Simulation summary

[r2SCAN meta-GGA] CaHfGeO5 (C2/c): ⟨q_Bader⟩(Ca) = 1.65 e, ⟨q_Bader⟩(Hf) = 2.75 e, ⟨q_Bader⟩(Ge) = 2.46 e, ⟨q_Bader⟩(O) = -1.37 e
[r2SCAN meta-GGA] Zr3Fe4Sn4 (Pnma): atomic volume = 18.1 A^3/atom
[HSE06 hybrid DFT] PrHoS3 (Cmcm) (remark: 4f levels left out): calculated energy gap = 1.52 eV
[r2SCAN+rVV10] F-43m BN(100) on Pm-3m BaSnO3(100): interface separation energy = 2.73 J/m², smallest cross-interface atomic separation = 1.37 Å, interface dipole Δ = 0.360 eV
[HSE06 hybrid DFT] Sn3WO6 (C2/c): calculated energy gap = 2.66 eV
[r2SCAN meta-GGA] Na4Hf2Ge3O12 (R-3c): Na phonon band center = 154 cm⁻¹, Hf phonon band center = 163 cm⁻¹, Ge phonon band center = 312 cm⁻¹, O phonon band center = 436 cm⁻¹
[r2SCAN meta-GGA] Y5MgAu6 (Immm): Y-4d N(EF) per eV per Y atom = 0.73, Au-5d N(EF) per eV per Au atom = 0.078
[r2SCAN meta-GGA] ScC(112) surface (Pnma): E_surf = 1.74 J/m²